Computed values

Q: What does r2SCAN give for LaMg5In7 (Imm2)?
A: The DOS(EF) is 0.38 per eV per atom.

Task: estimate the r2SCAN result for Sc3Pd2Ag (P4/mmm, no. 123).
Answer: DOS(EF) 0.67 per eV per atom

Task: estimate the r2SCAN result for VMoIrPt (Pmmm).
Answer: DOS(EF) 0.51 per eV per atom

Task: estimate the r2SCAN result for Sc4RuGa3 (Pmm2, no. 25).
Answer: DOS(EF) 0.66 per eV per atom